{"formula": "tetragonal GeSi4", "sg": "I4_1/a", "xc": "r²SCAN", "magnetic moment [μB per formula unit]": 0.00}
{"formula": "tetragonal CuFeBi", "sg": "P4/nmm", "xc": "SCAN+rVV10", "remark": "another spin order may be lower", "net moment per formula unit [μB]": 2.66}
{"formula": "tetragonal InTe", "xc": "r2SCAN+rVV10", "net moment [μB/formula unit]": 0.00}
{"formula": "triclinic CsLiAl4Sb2Te4", "sg": "P1", "xc": "optB86b-vdW", "net moment m per formula unit [μB]": 0.00}
{"formula": "hexagonal Na4Ga3Ge3O12(OH)", "sg": "P6_3", "xc": "r²SCAN", "net magnetic moment [μB per formula unit]": 0.00}
{"formula": "monoclinic GdGa3O6", "sg": "Cm", "xc": "rSCAN", "remark": "another spin order may be lower", "magnetic moment [μB per formula unit]": 7.0}
{"formula": "tetragonal BaHgSnTe4", "sg": "I-4", "xc": "r²SCAN", "net moment per formula unit [μB]": 0.00}
{"formula": "cubic PrPtSn", "sg": "F-43m", "xc": "r²SCAN", "remark": "4f moments left out", "magnetic moment [μB per formula unit]": 0.6}
{"formula": "triclinic SrH2S4", "sg": "P-1", "xc": "rev-vdW-DF2", "magnetic moment [μB per formula unit]": 0.00}
{"formula": "cubic Eu3SnO", "sg": "Pm-3m", "xc": "r²SCAN", "net moment m per formula unit [μB]": 21.01}
{"formula": "orthorhombic Cu3NbSe2S2", "sg": "Cmm2", "xc": "HSE06", "total spin moment [μB/formula unit]": 0.00}
{"formula": "orthorhombic LaVSe3", "sg": "Pnma", "xc": "r²SCAN", "magnetic moment [μB/formula unit]": 2.0}
{"formula": "hexagonal Nb2SeS2", "sg": "P6_322", "xc": "r2SCAN+rVV10", "total magnetic moment [μB per formula unit]": 0.00}
{"formula": "SiSe", "sg": "R3m", "xc": "r2SCAN+D4", "magnetic moment [μB per formula unit]": 0.00}
{"formula": "hexagonal Co5Ru3", "sg": "P-6m2", "xc": "revPBE", "remark": "another spin order may be lower", "total spin moment [μB per formula unit]": 8.26}
{"formula": "cubic Ac2Pt2O7", "sg": "Fd-3m", "xc": "r²SCAN", "total magnetic moment per formula unit [μB]": 0.00}
{"formula": "monoclinic Ba2LaTaO6", "sg": "C2/m", "xc": "r²SCAN", "total spin moment [μB/formula unit]": 0.00}
{"formula": "tetragonal Mn3Pb", "sg": "P4mm", "xc": "r²SCAN", "net magnetic moment [μB per formula unit]": 0.00}
{"formula": "Fe6In2SnPb3", "sg": "Imm2", "xc": "r2SCAN+rVV10", "remark": "not the ground state", "net moment per formula unit [μB]": 14.97}
{"formula": "FeWN2", "sg": "P63/mmc", "xc": "r²SCAN", "net moment [μB/formula unit]": 4.0}
{"formula": "NaLiTe", "sg": "Pnma", "xc": "PBE", "total spin moment per formula unit [μB]": 0.00}
{"formula": "tetragonal UH4I5", "sg": "I4", "xc": "r2SCAN+rVV10", "total magnetic moment [μB per formula unit]": 0.00}
{"formula": "rhombohedral Y3MgFe8", "sg": "R3m", "xc": "r²SCAN", "total magnetic moment per formula unit [μB]": 16.54}
{"formula": "Cu3PSeS3", "sg": "Pc", "xc": "r2SCAN+rVV10", "M_tot [μB per formula unit]": 0.00}
{"formula": "trigonal Ho2O2Se", "sg": "P-3m1", "xc": "HSE06", "remark": "4f moments left out", "net magnetic moment [μB/formula unit]": 0.00}
{"formula": "orthorhombic Y4InSe6", "sg": "Cmcm", "xc": "r2SCAN+rVV10", "net moment per formula unit [μB]": 0.00}
{"formula": "hexagonal Ta3V3SiGe2", "sg": "P-62m", "xc": "LDA", "remark": "another spin order may be lower", "magnetic moment [μB/formula unit]": 1.70}
{"formula": "orthorhombic RbKCdSn", "sg": "Pmmn", "xc": "r²SCAN", "M_tot [μB per formula unit]": 0.00}
{"formula": "tetragonal Ba2VO4", "sg": "I4/mmm", "xc": "HSE06", "remark": "other calculations of this phase find no net moment", "total spin moment [μB/formula unit]": 1.00}
{"formula": "triclinic YScCuS2Te2O14", "sg": "P1", "xc": "HSE06", "remark": "another spin order may be lower", "total spin moment [μB/formula unit]": 1.00}
{"formula": "orthorhombic NaH2SeI", "sg": "Pmma", "xc": "r2SCAN+rVV10", "magnetic moment [μB/formula unit]": 0.00}
{"formula": "BaAlGeF", "sg": "P4/nmm", "xc": "r2SCAN+rVV10", "magnetic moment per formula unit [μB]": 0.00}